First-principles data

Calculations on the (0001) surface of hexagonal Pd2Ge in P-62m (ending in Pd3Ge over Pd3Ge2) with r2SCAN meta-GGA yield an E_vac − EF of 4.58 eV. Calculations on trigonal SrPbCu2P2 in #164 (lattice fixed to that of SrPbCu2As2) with HSE06 hybrid DFT yield a wavenumber of the lowest-lying optical phonon at the Brillouin zone centre (negative if imaginary) of 38.76 cm^-1. With r2SCAN with the coupling to phonons, we obtain for orthorhombic Ti4MoAl in #65 an electronic heat capacity coefficient γel (r2SCAN functional) of 17.28 mJ/(mol K²). With r2SCAN meta-GGA, we obtain for orthorhombic Ba2PtSn3 in #25 a dNN(Pt–Sn) of 2.62 Å, a dNN(Sn–Sn) of 2.87 Å, a dNN(Ba–Sn) of 3.59 Å and a dNN(Ba–Pt) of 3.61 Å.